Calculated properties

Task: estimate the r2SCAN+SOC result for hexagonal molybdenum dinitride (MoN2) in P63/mmc (remark: The undoped crystal's own electrons and holes change the coefficient by 10 μV/K or more up to 10¹⁸ per cm³ at 900 K, and the second set's often at heavier doping and lower temperature too. Those values hang on the gap, and on giving electrons and holes the same relaxation time. r2SCAN usually makes a gap too narrow. HSE06 gives these bands a gap of 1.50 eV).
Answer: ratio of a-axis electrical conductivity to relaxation time at 600 K without doping 0.00017 ×10¹⁸ per Ω m s, ratio of a-axis electrical conductivity to relaxation time at 900 K without doping 0.015 ×10¹⁸ per Ω m s, relaxation-time-normalized electrical conductivity of the undoped crystal parallel to the c axis at 600 K 0.00019 ×10¹⁸ per Ω m s and relaxation-time-normalized electrical conductivity of the undoped crystal parallel to the c axis at 900 K 0.015 ×10¹⁸ per Ω m s

Q: What does r²SCAN give for trigonal Ga2Ni3Mn in P-3m1 (+1.5% equibiaxial strain in (0001))?
A: The relative change in the (0001) interplanar spacing is -0.818 %.